DFT results

| Compound | Space group | Functional | Formation enthalpy [eV/atom] |
|---|---|---|---|
| Zn2TiMoN4 | Pm | r2SCAN meta-GGA | -0.6 |
| hexagonal Hf2Cr3Si | P63/mmc, no. 194 | r2SCAN meta-GGA | -0.2 |
| rhombohedral GaSbAs2 | R-3m, no. 166 | DFT (PBEsol) | 0.0 |
| cubic TiRuPtZn | F-43m, no. 216 | r2SCAN meta-GGA | -0.7 |